DFT results

| Crystal | Symmetry | Method | Result |
|---|---|---|---|
| ordered AlAs₀.₈Sb₀.₂ | I4̄m2 | PET-OMat-S (machine-learned potential) | volume of the unit cell 496.1 Å³; number of atoms in the cell 20 |
| La2GeBr2 | P-3m1 | r2SCAN+D3(BJ) | unit-cell volume 166.4 Å³; number of formula units Z 1 |
| CdZnSe2 | P3m1 | rSCAN | volume of the conventional unit cell 103.0 Å³; number of atoms in the cell 4 |
| ordered In₀.₂₅Al₀.₇₅P₀.₅Sb₀.₅ | Cm | HSE06 | unit cell volume 412.1 Å³; number of atoms in the cell 16; volume per atom 25.75 Å³ |
| MnF₃ | C2/c | HSE06 | unit cell volume 217.3 Å³; number of atoms in the cell 16 |
| Ga₃InAs₄ | P4̄3m | SCAN | volume of the conventional unit cell 192.6 Å³; number of formula units Z 1 |
| RhFe₄ | I4/m | PBEsol | unit cell volume (10 atoms) 118.1 Å³ |
| Fe₂Ag₂B₂O₇ | Cc | PBE+U | unit cell volume (Z = 4) 762.8 Å³ |